{"formula": "MgZr4InC2", "sg": "P-6m2", "xc": "OFR2", "unit cell volume (Z = 1) [Å³]": 147.6}
{"formula": "Al2B2Co3", "sg": "No. 65", "xc": "r²SCAN+rVV10", "unit cell volume (Z = 2) [Å³]": 134.4, "volume per atom [Å³]": 9.600}
{"formula": "BaCuO2", "sg": "Cmcm", "xc": "PBEsol", "unit cell volume (Z = 4) [Å³]": 257.3}
{"formula": "FOV", "sg": "No. 31", "xc": "r²SCAN+U", "unit cell volume (Z = 2) [Å³]": 65.88}